Th4N2As2SO [C222] by MACE-MPA-0 (machine-learned potential) → unit cell volume (20 atoms) 424.9 Å³
NiCo2Si6 [Immm] by SevenNet-l3i5 (machine-learned potential) → unit cell volume 231.9 Å³, number of formula units Z 2
CuRhMoW [Pmmm] by HSE → unit cell volume 56.12 Å³, number of formula units Z 1
copper [Fm-3m] by r2SCAN+rVV10 → unit cell volume 45.18 Å³, number of atoms in the cell 4
ZnCuO2 [Pmma] by LDA → unit cell volume 92.27 Å³, number of atoms in the cell 8
Ca2K3Cl7 [I4/mmm] by r2SCAN+rVV10 → unit cell volume 732.5 Å³, number of formula units Z 2
Ba2SnTiO6 [Fm-3m] by PBE+U → unit cell volume (40 atoms) 556.3 Å³
CaMnCl4 [P2/m] by rev-vdW-DF2 → unit cell volume 148.8 Å³, number of atoms in the cell 6